Calculated properties

crystal & space group & theory & density of states within about 0.2 eV of the Fermi level [states/eV per atom] \\
\hline
ordered InAs0.25P0.75 & #221 & DFT (PBEsol) & 0.577 \\